First-principles data

CuAgRb2F6 (space group P4/mbm, #127)
functional: r²SCAN
theoretical density: 4.89 g/cc
energy above the lowest-energy combination of other phases: 22 meV/atom
cohesive energy Ec: 3.59 eV per atom
total density of states (TDOS) at EF: 0.24 per eV per atom

Rb2NaTlF6 (space group Fm-3m)
functional: r²SCAN
theoretical density: 5.01 g/cc
energy above the lowest-energy combination of other phases: -41 meV/atom
cohesive energy Ec: 3.67 eV per atom

CuCeSbF (space group P4/nmm, #129)
functional: r²SCAN
theoretical density: 7.37 g/cc
energy above the lowest-energy combination of other phases: 73 meV/atom
cohesive energy Ec: 4.72 eV per atom
total density of states (TDOS) at EF: 0.00 per eV per atom

CrMnF5 (space group C2/c, #15)
functional: r²SCAN
theoretical density: 3.74 g/cc
energy above the lowest-energy combination of other phases: 13 meV/atom
cohesive energy Ec: 4.59 eV per atom
experimental value: CrMnF5 (orthorhombic): density 3.73 g/cm³ (X-ray density)

CrAlBe3N5 (space group P2_1, #4)
functional: r²SCAN
theoretical density: 3.37 g/cc
energy above the lowest-energy combination of other phases: 147 meV/atom
cohesive energy Ec: 5.20 eV per atom

Bi2Cs (space group P6_3/mmc, #194)
functional: GGA-PBE
theoretical density: 7.56 g/cc
cohesive energy Ec: 2.21 eV per atom
total density of states (TDOS) at EF: 0.61 per eV per atom

AlB4O6N (space group F-43m, #216)
functional: GGA-PBE
theoretical density: 3.24 g/cc
energy above the lowest-energy combination of other phases: -18 meV/atom
cohesive energy Ec: 6.72 eV per atom

Fr2CdSnPo4 (space group I-42m)
functional: r²SCAN+rVV10
theoretical density: 7.37 g/cc
energy above the lowest-energy combination of other phases: 5 meV/atom

GdRbCs2I6 (space group R3, #146)
functional: GGA-PBE
theoretical density: 3.65 g/cc
energy above the lowest-energy combination of other phases: 18 meV/atom
cohesive energy Ec: 2.89 eV per atom

MgPbF6 (space group R3, #146)
functional: r²SCAN+rVV10
theoretical density: 4.94 g/cc
energy above the lowest-energy combination of other phases: 107 meV/atom
cohesive energy Ec: 3.96 eV per atom

PtP3 (space group Im-3)
functional: r²SCAN
theoretical density: 7.08 g/cc
energy above the lowest-energy combination of other phases: 154 meV/atom
cohesive energy Ec: 4.40 eV per atom
total density of states (TDOS) at EF: 0.46 per eV per atom

TiV2Mo (space group Fm-3m)
functional: GGA-PBE
theoretical density: 6.91 g/cc
cohesive energy Ec: 5.60 eV per atom
total density of states (TDOS) at EF: 1.91 per eV per atom

AgI (space group P-3m1, #164)
functional: r²SCAN+D4
theoretical density: 5.99 g/cc
energy above the lowest-energy combination of other phases: -88 meV/atom
experimental value: AgI (phase not stated): density 5.67 g/cm³ (298 K)

BeCuLi (space group P4/nmm, #129)
functional: r²SCAN
theoretical density: 3.61 g/cc
cohesive energy Ec: 3.13 eV per atom
total density of states (TDOS) at EF: 0.30 per eV per atom

PtYGe (space group P6_3/mmc, #194)
functional: r²SCAN
theoretical density: 9.87 g/cc
energy above the lowest-energy combination of other phases: 73 meV/atom
cohesive energy Ec: 5.72 eV per atom
total density of states (TDOS) at EF: 0.62 per eV per atom

CdLu2O4 (space group Fd-3m, #227)
functional: GGA-PBE
theoretical density: 8.30 g/cc
energy above the lowest-energy combination of other phases: 32 meV/atom
cohesive energy Ec: 5.86 eV per atom